With r²SCAN+SOC, we obtain for Zr4Ge2CN (space group P-3m1) (at the lattice parameters of Zr4Sn2CN) a density of states within about 0.2 eV of the Fermi level of 0.381 states/eV per atom.
Calculations on the (010) surface of PtNi2Cu3 (space group Cm) (3.9 Å film) with r2SCAN yield a density of states within about 0.2 eV of the Fermi level of 0.553 states/eV per atom and a largest spin moment on one atom of 0.939 μB.
With LDA, we obtain for Zr2Ir2Zn intermetallic (space group P4/mbm) a density of states within about 0.2 eV of the Fermi level of 0.808 states/eV per atom.
With PBEsol, we obtain for Nb3Co4Cu (space group I4/mmm) (on the lattice of Nb3Ru4Cu) a density of states within about 0.2 eV of the Fermi level of 0.817 states/eV per atom, a spin polarisation near the Fermi level of 67.96 % and a largest spin moment on one atom of 1.069 μB.
With LDA, we obtain for yttrium iron gallium carbide (YFe2Ga2C) (space group P4/mmm) a density of states within about 0.2 eV of the Fermi level of 0.651 states/eV per atom, a shear modulus (Hill average) of 120.9 GPa, a Young's modulus (Hill average) of 297.8 GPa, an elastic constant C11 of 391.2 GPa, an elastic constant C12 of 115.8 GPa and an elastic constant C13 of 99.35 GPa.
With WC, we obtain for CoB (space group Pnma) (+4.5% shear strain between [100] and [010]) (remark: doubtful: the average over energy may be far from the value at the Fermi level itself, and can even change the other way) a density of states within about 0.2 eV of the Fermi level of 0.202 states/eV per atom.
With GAM, we obtain for the (11-20) surface of SrIrNiZn (space group R3m) (8.4 Å film) a density of states within about 0.2 eV of the Fermi level of 0.770 states/eV per atom.
With rVV10, we obtain for tantalum niobium sulfide (TaNbS) (space group P4mm) a density of states within about 0.2 eV of the Fermi level of 0.624 states/eV per atom.
Calculations on SrPt2Hg3 intermetallic (space group P6/mmm) (+3.38% [0001]/[11-20] shear strain) with MS-B86bl yield a density of states within about 0.2 eV of the Fermi level of 0.394 states/eV per atom, an energy relative to the unstrained cell of 3.081 meV/atom and a shear stress of 1.266 GPa.
Calculations on Sr2ZrAlO6 (space group Fm-3m) with WC yield a density of states within about 0.2 eV of the Fermi level of 0.466 states/eV per atom.
Calculations on YPd2Al intermetallic (space group P63/mmc) (under 9 GPa) with PBEsol yield a density of states within about 0.2 eV of the Fermi level of 0.532 states/eV per atom.
With HSE06, we obtain for Mg2In intermetallic (space group P-62m) (remark: doubtful) a density of states within about 0.2 eV of the Fermi level of 0.290 states/eV per atom.